Computed values

With r²SCAN+rVV10, we obtain for monoclinic Ba2 Sb1 Se6 U1 (space group P21/c, monoclinic) a unit cell volume of 609.4 Å³, a number of formula units Z of 2 and a volume per atom of 30.47 Å³.

Calculations on rhombohedral As2 Ba2 O8 Sr1 (space group R-3m, rhombohedral) with r²SCAN yield a unit cell volume (hexagonal axes, 39 atoms) of 596.7 Å³.

Calculations on tetragonal ordered InAs0.5P0.5 (space group I-42d, tetragonal) with HSE06+D3 yield a unit cell volume (16 atoms) of 415.8 Å³.

With r²SCAN, we obtain for tetragonal Hf2 Te1 (space group I4/mmm, tetragonal) a unit cell volume (Z = 4) of 262.6 Å³ and a volume per atom of 21.88 Å³.

With PET-OMat-S (machine-learned potential), we obtain for trigonal Cu2 Ga1 O4 Sc1 (space group P-3m1, trigonal) a unit cell volume of 98.06 Å³ and a number of atoms in the cell of 8.

With optB86b-vdW, we obtain for triclinic In2 S3 Si1 (space group P-1, triclinic) a unit cell volume (12 atoms) of 301.8 Å³.

With r²SCAN+U, we obtain for NaTaO3 (space group R-3c) a unit cell volume (hexagonal axes) of 354.3 Å³, a number of atoms in the cell of 30 and a volume per atom of 11.81 Å³.

Calculations on Pd3Bi2S2 (space group I213) with r²SCAN+rVV10 yield a unit cell volume of 578.5 Å³, a number of atoms in the cell of 28 and a volume per atom of 20.66 Å³.